DFT results

r2SCAN+D3(BJ) predicts that Sb2AsS2 [C2/m, #12] has a volume of the conventional unit cell of 488.8 Å³ and a number of formula units Z of 4.
r2SCAN+rVV10 predicts that rock-salt LaSb has a volume of the conventional unit cell of 279.2 Å³, a number of formula units Z of 4 and a volume per atom of 34.90 Å³.
PET-OMat-S (machine-learned potential) predicts that YHg [R-3m, #166] has a volume of the conventional unit cell (hexagonal axes) of 168.6 Å³ and a number of atoms in the cell of 6.
DFT-r2SCAN predicts that Ti2CoPtSi2 [R3m, #160] has a volume of the conventional unit cell (hexagonal axes) of 284.5 Å³ and a number of formula units Z of 3.
DFT-r2SCAN gives Cu7Sn4ReSe4S8 [P1, #1] a volume of the conventional unit cell (24 atoms) of 518.4 Å³.
r2SCAN+U gives NaCu2MnCl6 [C2/c, #15] a volume of the conventional unit cell (40 atoms) of 890.0 Å³.
DFT-r2SCAN predicts that Cs2Cd2SnTe4 [C2/m, #12] has a volume of the conventional unit cell of 700.8 Å³, a number of formula units Z of 2 and a volume per atom of 38.93 Å³.
DFT-r2SCAN gives A15 Nb3Ga [Pm-3n] a volume of the conventional unit cell (Z = 2) of 137.7 Å³ and a volume per atom of 17.21 Å³.